r²SCAN gives MnPt3Rh (Cmcm) an E above hull of 52 meV/atom, an atomization energy per atom of 5.50 eV per atom, a DOS at EF of 0.88 per eV per atom, a γ_band of 10.40 mJ/(mol K²), a D_calc of 16.75 g/cm³ and a formation energy with SOC of -0.349 eV per atom.
r2SCAN+rVV10 predicts that Ta2Te6Zr (C2/m) has an E above hull of 42 meV/atom, an atomization energy per atom of 4.78 eV per atom, a DOS at EF of 0.61 per eV per atom, a γ_band of 12.96 mJ/(mol K²), a D_calc of 7.93 g/cm³ and a formation energy with SOC of -0.591 eV per atom.
r²SCAN gives AgCa3Zn (P2_1/m) an E above hull of 13 meV/atom, an atomization energy per atom of 2.35 eV per atom, a DOS at EF of 0.65 per eV per atom, a γ_band of 7.60 mJ/(mol K²) and a D_calc of 3.34 g/cm³.
r²SCAN gives CaCu4Mg (F-43m) an E above hull of 0.0 meV/atom, an atomization energy per atom of 3.35 eV per atom, a DOS at EF of 0.55 per eV per atom, a γ_band of 7.74 mJ/(mol K²) and a D_calc of 5.70 g/cm³.
r2SCAN+rVV10 gives Zr2GeAsTe2 (P-4m2) an E above hull of 16 meV/atom, an atomization energy per atom of 4.99 eV per atom, a DOS at EF of 0.25 per eV per atom, a γ_band of 3.54 mJ/(mol K²), a D_calc of 6.84 g/cm³ and a formation energy with SOC of -0.974 eV per atom.
r2SCAN+U predicts that BaLaNiO4 (I4mm) has an E above hull of 25 meV/atom, a DOS at EF of 0.12 per eV per atom, a γ_band of 2.03 mJ/(mol K²) and a D_calc of 6.81 g/cm³.
r²SCAN predicts that AgNiS4Sn (Imma) has an E above hull of 47 meV/atom, an atomization energy per atom of 3.61 eV per atom, a DOS at EF of 0.26 per eV per atom, a γ_band of 4.34 mJ/(mol K²), a D_calc of 4.96 g/cm³ and a formation energy with SOC of -0.381 eV per atom.
r²SCAN predicts that As4AuBa2Cu3 (P-4m2) has an E above hull of 54 meV/atom, an atomization energy per atom of 3.66 eV per atom, a DOS at EF of 0.39 per eV per atom, a γ_band of 9.1 mJ/(mol K²), a D_calc of 7.71 g/cm³ and a formation energy with SOC of -0.600 eV per atom.
r²SCAN predicts that CrB-type CoY (Cmcm) has an E above hull of 17 meV/atom, an atomization energy per atom of 4.52 eV per atom, a DOS at EF of 0.26 per eV per atom, a γ_band of 1.22 mJ/(mol K²) and a D_calc of 5.87 g/cm³.
r²SCAN predicts that Y6InAl (P4/mmm) has an E above hull of 54 meV/atom, an atomization energy per atom of 4.10 eV per atom, a DOS at EF of 0.72 per eV per atom, a γ_band of 13.52 mJ/(mol K²) and a D_calc of 4.96 g/cm³.
r²SCAN predicts that Fr2NbO12Te3 (R-3m) has an E above hull of 0.0 meV/atom, a DOS at EF of 0.18 per eV per atom, a γ_band of 7.6 mJ/(mol K²), a D_calc of 6.60 g/cm³ and a formation energy with SOC of -1.638 eV per atom.
r²SCAN predicts that Hf4NiRu3 (Pmmm) has an E above hull of 55 meV/atom, an atomization energy per atom of 6.84 eV per atom, a DOS at EF of 0.29 per eV per atom, a γ_band of 5.52 mJ/(mol K²), a D_calc of 13.39 g/cm³ and a formation energy with SOC of -0.727 eV per atom.
r²SCAN gives In3NiRh2 (P-3m1) an E above hull of 62 meV/atom, an atomization energy per atom of 4.15 eV per atom, a DOS at EF of 0.50 per eV per atom, a γ_band of 7.08 mJ/(mol K²) and a D_calc of 10.47 g/cm³.
r²SCAN predicts that Ho2Pt (Pnma) (remark: 4f levels left out) has an E above hull of 0.0 meV/atom, a DOS at EF of 0.86 per eV per atom, a γ_band of 6.12 mJ/(mol K²), a D_calc of 11.97 g/cm³ and a formation energy with SOC of -1.063 eV per atom.
r²SCAN predicts that Fe14IrRu (Cmmm) has an E above hull of 8 meV/atom, an atomization energy per atom of 4.96 eV per atom, a DOS at EF of 0.68 per eV per atom, a γ_band of 25.6 mJ/(mol K²), a D_calc of 9.17 g/cm³ and a formation energy with SOC of -0.040 eV per atom.
r2SCAN+rVV10 predicts that Ba2MnInTe5 (Cmc21) has an E above hull of 71 meV/atom, an atomization energy per atom of 3.71 eV per atom, a DOS at EF of 0.26 per eV per atom, a γ_band of 5.49 mJ/(mol K²), a D_calc of 5.70 g/cm³ and a formation energy with SOC of -1.144 eV per atom.
r²SCAN gives Mg4Ag3In2 (C2/m) an E above hull of 43 meV/atom, an atomization energy per atom of 2.38 eV per atom, a DOS at EF of 0.29 per eV per atom, a γ_band of 6.21 mJ/(mol K²) and a D_calc of 6.09 g/cm³.
r²SCAN gives Fe2RuRh9 (P4/mmm) an E above hull of 21 meV/atom, an atomization energy per atom of 5.45 eV per atom, a DOS at EF of 0.91 per eV per atom, a γ_band of 25.8 mJ/(mol K²) and a D_calc of 11.64 g/cm³.
r²SCAN predicts that Ta6Mo5Ni (Immm) has an E above hull of 35 meV/atom, an atomization energy per atom of 6.89 eV per atom, a DOS at EF of 0.54 per eV per atom, a γ_band of 15.4 mJ/(mol K²), a D_calc of 13.79 g/cm³ and a formation energy with SOC of -0.184 eV per atom.
r2SCAN+rVV10 gives Y8As3Te4Se (R-3m) an E above hull of 13 meV/atom, an atomization energy per atom of 5.33 eV per atom, a DOS at EF of 0.33 per eV per atom, a γ_band of 12.3 mJ/(mol K²), a D_calc of 5.95 g/cm³ and a formation energy with SOC of -1.785 eV per atom.
r2SCAN+rVV10 predicts that Cu3MnTe4 (P-43m) has an E above hull of 29 meV/atom, an atomization energy per atom of 3.41 eV per atom, a DOS at EF of 0.52 per eV per atom, a γ_band of 9.92 mJ/(mol K²), a D_calc of 6.59 g/cm³ and a formation energy with SOC of -0.176 eV per atom.
r²SCAN gives Pt5RhTi6 (C2/m) an E above hull of 18 meV/atom, an atomization energy per atom of 6.12 eV per atom, a DOS at EF of 0.61 per eV per atom, a γ_band of 17.4 mJ/(mol K²), a D_calc of 12.38 g/cm³ and a formation energy with SOC of -0.948 eV per atom.
r²SCAN gives K2Mg5In3 (I4/mmm) an E above hull of 8 meV/atom, an atomization energy per atom of 1.89 eV per atom, a DOS at EF of 0.31 per eV per atom, a γ_band of 7.4 mJ/(mol K²) and a D_calc of 3.12 g/cm³.
r²SCAN predicts that Mg4IrPtAl2 (P-6m2) has an E above hull of 3 meV/atom, an atomization energy per atom of 4.01 eV per atom, a DOS at EF of 0.44 per eV per atom, a γ_band of 8.32 mJ/(mol K²), a D_calc of 6.36 g/cm³ and a formation energy with SOC of -0.651 eV per atom.